First-principles data

Na2TaNbO6 in P4/m
functional: GGA-PBE
unit cell volume: 122.5 Å³
number of formula units Z: 1

Ce5Am2O13 in R3m
functional: r²SCAN
unit cell volume (hexagonal axes, 60 atoms): 849.6 Å³

Co2Be in I4/mcm
functional: r²SCAN
unit cell volume: 113.3 Å³
number of formula units Z: 4

ordered In0.5Ga0.5P in P3m1
functional: MACE-MPA-0 (machine-learned potential)
unit cell volume (4 atoms): 95.35 Å³
volume per atom: 23.84 Å³

LaGaBr4 in C2/m
functional: r2SCAN+rVV10
unit cell volume: 423.7 Å³
number of formula units Z: 2

NaCaSb in F-43m
functional: PBEsol+D3
unit cell volume (Z = 4): 381.2 Å³
volume per atom: 31.76 Å³

GaAl2P2Sb in Imm2
functional: vdW-DF
unit cell volume: 296.3 Å³
number of formula units Z: 2

ZnHfN2 in R-3m
functional: PET-MAD-S 1.6 (machine-learned potential)
unit cell volume (hexagonal axes): 131.9 Å³
number of formula units Z: 3
volume per atom: 10.99 Å³